DFT results

According to HSE, SbO(AsO4) [C2/c, #15] has a computed band gap of 4.00 eV. According to HSE, the (101) surface plane of Pt4Pd5Ge4 [I4/m, #87] (3.7 Å film) has a computed band gap of 0.00 eV. At the HSE level, CdWS4 [I41/a] shows a computed band gap of 1.10 eV. At the rMGGAC level, MgCu2SnTe3Se [Cm, #8] shows a computed band gap of 0.63 eV. According to r²SCAN, cerium monoxide [Fm-3m, #225] has a computed band gap of 0.00 eV. According to GGA-PBEsol, Ag2ZnSiS2Te2 [C2, #5] has a computed band gap of 0.65 eV. At the rev-vdW-DF2 level, BaCu2Bi4 [Cmmm, #65] (on the lattice of BaAu2Bi4) shows a computed band gap of 0.00 eV. At the GW (G0W0 from r2SCAN) level, Al2TeSe2 [I4_1md, #109] shows a computed band gap of 4.02 eV. At the r²SCAN level, Mn2Ni9Te [P4/mmm, #123] shows a computed band gap of 0.00 eV. According to HSE, MgSn2O5 [C2/c, #15] has a computed band gap of 3.90 eV. According to HSE, Ni3AlAg2Cu9 [Cm, #8] has a computed band gap of 0.00 eV. According to HSE, La3WSi6O18 [P3, #143] has a computed band gap of 2.51 eV.